Computed values

Formula	Space group	Functional	Result
cobalt digermanide	P-3m1	PBE	conventional cell volume 44.50 Å³; number of atoms in the cell 3
ZnAg2SiS4	Pc	r2SCAN	conventional cell volume (16 atoms) 333.6 Å³; volume per atom 20.85 Å³
Ru2SrSe6	P-31m	vdW-DF3-opt1	conventional cell volume 200.7 Å³; number of atoms in the cell 9; volume per atom 22.30 Å³
LiH2SeI	P21	r²SCAN+D4	conventional cell volume (Z = 2) 237.6 Å³
InAsS3	Cmc21	HSE06+D3	conventional cell volume 414.2 Å³; number of atoms in the cell 20
InMo6As	Pm-3	PBE	conventional cell volume (8 atoms) 128.0 Å³; volume per atom 16.00 Å³
TaAlB4	P6/mmm	PBEsol	conventional cell volume 52.64 Å³; number of atoms in the cell 6; volume per atom 8.774 Å³
Fe8Si	I4/mmm	r2SCAN	conventional cell volume (Z = 2) 211.1 Å³
aluminum sulfide	I41md	PBEsol	conventional cell volume (Z = 4) 471.7 Å³
ScBi2SbSe6	Cm	PET-MAD-S 1.6+D3(BJ) (machine-learned potential)	conventional cell volume (20 atoms) 544.4 Å³
Al4V2Sc	I4/mmm	WC	conventional cell volume 219.3 Å³; number of formula units Z 2; volume per atom 15.66 Å³
gallium antimonide	-	r²SCAN+rVV10	conventional cell volume (8 atoms) 228.4 Å³
Ba	Im-3m	LDA	conventional cell volume (2 atoms) 108.4 Å³
YCrB4-type AlYbB4	-	r2SCAN	conventional cell volume 237.6 Å³; number of formula units Z 4; volume per atom 9.900 Å³
Al7GaLa8O24	Pm-3m	r2SCAN	conventional cell volume (40 atoms) 438.4 Å³
Ni3Si	Pm-3m	HSE06+D3	conventional cell volume 39.80 Å³; number of formula units Z 1